Task: estimate the r²SCAN result for calcium ferrite-type strontium indate (biaxially strained by +1.6% in the (001) plane, cell otherwise fixed).
Answer: calculated band gap 2.38 eV
Experiment gives unstrained SrIn2O4 (tunnel structure, Pnma) a band gap of 3.6 eV.